DFT results

r²SCAN run on LaPdAgGe2 (I-4m2) finished: absolute value of eQV_zz/h at the germanium nucleus = 26.1 MHz, highest-frequency Ge NQR line = 4.34 MHz
r2SCAN and HSE06 run on SrMn2P2 (I4/mmm) finished: ion-clamped dielectric constant = 10.0, lattice contribution to the permittivity ε_latt = 10.8, index of refraction = 3.16, birefringence Δn = 0.122, sub-gap reflectivity R = 0.270, electronic contribution to the polarizability = 17.7 Å³ per formula unit
r2SCAN+U run on Ti3O4 (Fmm2) finished: net spin moment = 0.0 μ_B/atom
r²SCAN run on CdGeN2 (Pna21), (010) surface, ending in N over CdGe finished: N surface-atom displacement along the outward normal, referenced to the slab center = 0.07 angstrom
r2SCAN + spin-orbit coupling run on Sr2GeTe2S2 (P21/m), electrons (remark: The undoped crystal's own electrons and holes change the coefficient by 10 μV/K or more up to 10¹⁹ per cm³ at 900 K, and the second set's often at heavier doping and lower temperature too. Those values hang on the gap, and on giving electrons and holes the same relaxation time. r2SCAN usually makes a gap too narrow. HSE06 gives these bands a gap of 0.99 eV) finished: thermoelectric power (TEP) at 900 K with doping of 1e+18 per cubic centimetre = -298 μV/K, thermoelectric power (TEP) at 900 K with doping of 1e+19 per cubic centimetre = -367 μV/K, thermoelectric power (TEP) at 900 K with doping of 1e+20 per cubic centimetre = -194 μV/K, thermoelectric power (TEP) at 900 K with doping of 1e+21 per cubic centimetre = -86 μV/K
Boltzmann equation in the hybrid HSE06 run on Hg3UO6 (R-3), temperature: 300 finished: orientation-averaged phonon thermal conductivity at 300 K calculated with the HSE06 hybrid functional = 1.28 W m⁻¹ K⁻¹, smallest eigenvalue of κ_lat (HSE06, phonon BTE, T = 300 K) = 0.95 W m⁻¹ K⁻¹, anisotropy factor κ_lat(max)/κ_lat(min) at T = 300 K from the BTE with the HSE06 hybrid functional = 1.51, average phonon broadening relative to mode frequency at 300 K from the BTE with the HSE06 hybrid functional = 3.25 %, fractional contribution of the wave-like channel to κph at T = 300 K (BTE, HSE06 force constants) = 22.56 %
the study of a defect (r2SCAN, against HSE06's band edges) run on CuCdGaS3 (Cm), substitutional chromium impurity at the gallium site (Cr(Ga)) finished: energy of formation of the defect with the Fermi energy at the gap centre, in the growth limit that favours it = 0.68 eV, defect formation energy at mid-gap on the lowest-energy site under the most favorable growth conditions = 0.68 eV
r2SCAN+U run on RbVOF3 (Pbam) finished: highest phonon frequency ω_max = 1061 cm-1, highest LO phonon frequency at Γ = 1061 cm-1, mean vibrational frequency = 285 cm-1, Debye temperature from the first moment of the phonon density of states = 547 K, width of the largest phonon bandgap = 391 cm-1, zero-point energy = 53.0 meV/atom